orthorhombic Nb4B3C2 (Cmcm) was studied in r2SCAN meta-GGA (remark: metallic, and in good metals electrons carry most of the heat), where its B/G ratio equals 1.42, its longitudinal wave velocity equals 8.78 km s⁻¹, its shear wave velocity equals 5.29 km s⁻¹, its average elastic wave velocity vm equals 5.85 km s⁻¹, its Debye temperature (ΘD) equals 792 K and its κ_min equals 2.2 W/(m K).

Within r2SCAN meta-GGA, orthorhombic La-Ag-Ga compound LaAg4Ga2 (Cmmm) (remark: metallic, and in good metals electrons carry most of the heat) is found to have a B/G ratio of 2.78, a longitudinal wave velocity of 3.89 km s⁻¹, a shear wave velocity of 1.92 km s⁻¹, an average elastic wave velocity vm of 2.15 km s⁻¹, a Debye temperature (ΘD) of 236 K and a κ_min of 0.58 W/(m K).

rhombohedral silver zinc chromium selenide Ag3ZnCr8Se16 (R3m) was studied in r2SCAN meta-GGA (remark: metallic, and in good metals electrons carry most of the heat), where its B/G ratio equals 3.70, its longitudinal wave velocity equals 4.18 km s⁻¹, its shear wave velocity equals 1.86 km s⁻¹, its average elastic wave velocity vm equals 2.10 km s⁻¹, its Debye temperature (ΘD) equals 225 K and its κ_min equals 0.57 W/(m K).

rhombohedral Ca-Ag-Au compound Ca4Ag2Au (R-3m) was studied in r2SCAN meta-GGA (remark: metallic, and in good metals electrons carry most of the heat), where its B/G ratio equals 3.20, its longitudinal wave velocity equals 3.11 km s⁻¹, its shear wave velocity equals 1.46 km s⁻¹, its average elastic wave velocity vm equals 1.65 km s⁻¹, its Debye temperature (ΘD) equals 162 K and its κ_min equals 0.37 W/(m K).